Ta$_2$VFe$_5$B$_2$ (P4/mbm) by r²SCAN → incompressibility 220 GPa
Th$_8$Co$_3$IrSe$_4$ (R$\bar{3}$m), neutral vacant Ir site (Va$_{Ir}$), iridium chemical potential at its upper limit by r2SCAN+rVV10 → formation energy before geometry optimization 3.18 eV, change in total magnetization 0.0 μ_B
Al(SH)S (Cmc2$_1$) by r2SCAN+rVV10 → in-plane conduction-band effective mass 0.32 m_e, electron effective mass for density of states calculations 0.51 m_e, N$_c$ at 300 K 9.2e+18 per cm³, spacing of the two lowest CBs 1.56 eV, m$_h$* 0.58 m_e, hole eff. mass (in-plane) 0.39 m_e
BaCaSiO3(CN2) (Cc) by PBE0 → calculated E$_{gap}$ 5.6 eV
Y4GeO8 (Pnma) by r²SCAN → 2p orbital population per O atom (occupied states) 5.0, occupied O 2p band center relative to the valence band maximum -2.12 eV
LiSrBO3 (P21/c), at 600 K by r²SCAN → phonon frequency below which 50% of the heat is carried 61 cm-1, phonon frequency below which 90% of the heat is carried 127 cm-1
BaLaAgS$_3$ (Cmcm), n-type conduction by HSE06+SOC → max. power factor/τ (T = 300 K) 3.9 ×10¹⁰ W/(m K² s), max. power factor/τ (T = 600 K) 11 ×10¹⁰ W/(m K² s), max. power factor/τ (T = 900 K) 20 ×10¹⁰ W/(m K² s)
Lu2Ir5B4 (Fmmm) by SOGGA11 → V/N 14 Å3/atom
LiCa$_2$C$_3$H(201) surface (P4/mbm), terminated by half a layer of H, with C beneath, from the bulk band edges by r²SCAN → CBM depth below vacuum 1.8 eV
La$_4$N$_2$Se$_3$ (C2/c), calculated at 600 K by r2SCAN+rVV10 → lattice contribution to the thermal conductivity along a within one grain of size 100 nm 1.1 W/mK, κ$_L$ along b in a single 100 nm grain 1.2 W/mK, κ$_L$ along c in a single 100 nm grain 1.1 W/mK
CoAu$_2$Al$_2$ (I4/mmm), in the unit cell of CoCu$_2$Al$_2$ by PBEsol+DMFT → long-time d-shell moment in the paramagnet (maximum over sites) 0.844 μ_B, highest instantaneous on-site magnetic moment of the d electrons 1.529 μ_B, quasiparticle mass enhancement 2.140
BiF$_3$(010) deposited on HgCdTe$_2$(001) [zincblende (100)] by r2SCAN+rVV10 with HSE06 band edges → hole barrier from BiF$_3$ into HgCdTe$_2$ -4.39 eV
Sr$_3$Zn$_4$Ge$_2$ (C2/m) by r²SCAN → avg. Bader charge (Sr) 1.38 e, avg. Bader charge (Zn) -0.40 e, avg. Bader charge (Ge) -1.27 e
TeSe$_2$ (P$\bar{3}$m1), holes in the valence band by r2SCAN+SOC (remark: The undoped crystal's own electrons and holes change the coefficient by 10 μV/K or more up to 10¹⁹ per cm³ at 300 K, up to 10²⁰ at 600 K and up to 10²⁰ at 900 K, and the second set's often at heavier doping and lower temperature too. Those values hang on the gap, and on giving electrons and holes the same relaxation time. r2SCAN usually makes a gap too narrow. HSE06 gives these bands a gap of 0.15 eV) → Seebeck coefficient (1e+18 cm⁻³ doping, 900 K) 28 uV/K, Seebeck coefficient (1e+19 cm⁻³ doping, 900 K) 67 uV/K, Seebeck coefficient (1e+20 cm⁻³ doping, 900 K) 259 uV/K, Seebeck coefficient (1e+21 cm⁻³ doping, 900 K) 176 uV/K
AlZrF$_7$ (C2/m), without spin polarization by r2SCAN+U+rVV10 → ρ$_{calc}$ 3.98 g cm⁻³
Pd$_2$MnGa (I4/mmm) by r²SCAN → N(E$_F$) 0.38 per eV per atom
CaMn(SeO4)2 (I-4m2) by r2SCAN+U → single-crystal elastic constant C11 133 GPa, single-crystal elastic constant C12 25.5 GPa, single-crystal elastic constant C13 62.2 GPa, single-crystal elastic constant C33 215 GPa, single-crystal elastic constant C44 39.4 GPa, single-crystal elastic constant C66 11.1 GPa
Th3NpN6 (R-3) by r²SCAN → magnetization M 0.0 μB per atom
Ba$_4$PdPtCl$_2$ (P2/m) by r2SCAN+rVV10 → Ba-5d N(E$_F$) per eV per Ba atom 0.88, Pd-4d N(E$_F$) per eV per Pd atom 0.032, Pt-5d N(E$_F$) per eV per Pt atom 0.036, Cl-3p N(E$_F$) per eV per Cl atom 0.077
Zr$_3$CoIr$_2$Al$_3$ (P$\bar{6}$2m) by r²SCAN → calculated E$_g$ (with SOC) 0.00 eV
B1 gadolinium arsenide by r2SCAN+rVV10 → plasma energy 1.60 eV, RMS Fermi velocity 5.49 ×10⁵ m/s, resistivity–mean free path product (ρλ) 109 ×10⁻¹⁶ Ω m²
CrMnFe$_2$N (P4/mmm) by r²SCAN → unscreened Drude ħω_p 3.75 eV, lowest unscreened intraband plasma energy over electric-field directions 3.35 eV, lowest bulk plasmon energy 12.72 eV, percentage of solar radiation absorbed by an opaque slab 48 %, visible light transmittance of a 10 nm film 23 %, bandwidth of hyperbolic dispersion 0.00 eV
V6GaGe (Pm-3) by r²SCAN → principal EFG component V$_{zz}$ at the V site -1.27 ×10²¹ V/m², η$_Q$(V) 0.23, magnitude of the V quadrupole coupling constant 1.59 MHz, highest V NQR frequency 0.339 MHz, principal EFG component V$_{zz}$ at the Ga site 0.18 ×10²¹ V/m², η$_Q$(Ga) 0.16
CoMn$_7$ (Fm$\bar{3}$m) by PET-OMat-S (machine-learned potential) → frequency of the lowest Γ-point optical mode (negative values denote imaginary frequencies) 100.2 cm-1